AlTa4W5 (P4/mmm, #123) | LAK | density of states within about 0.2 eV of the Fermi level: 0.712 states/eV per atom